crystal  space group  system  functional  remark  result
δ-GaSe  P63mc  N on Se's site, site 2b at 1/3 2/3 0.61  r²SCAN+rVV10 with HSE06 band edges  -  number of unpaired electrons in the 0 charge state 1; number of unpaired electrons in the -1 charge state 0.00
tetragonal Al₂SbAs  P4̄m2, No. 115  antisite Sb on the Al sublattice (Sb_Al)  r²SCAN+rVV10 with HSE06 band edges  -  number of unpaired electrons in the +2 charge state 0.00; number of unpaired electrons in the +1 charge state 1; number of unpaired electrons in the 0 charge state 0.00
monoclinic dysprosium(III) iodate  P2₁/c, No. 14  F atom occupying an O lattice site (F_O), Wyckoff 4e, x = 0.37, y = 0.66, z = 0.05  r²SCAN with HSE06 band edges  -  number of unpaired electrons in the +1 charge state 0.00; number of unpaired electrons in the 0 charge state 1; number of unpaired electrons in the -1 charge state 0.00
monoclinic Ag₂Ga₂Se₃S  C2, No. 5  antisite Ga on the Ag sublattice (Ga_Ag)  r²SCAN with HSE06 band edges  further charges may be stable  number of unpaired electrons in the +2 charge state 0.00; number of unpaired electrons in the +1 charge state 1; number of unpaired electrons in the 0 charge state 0.00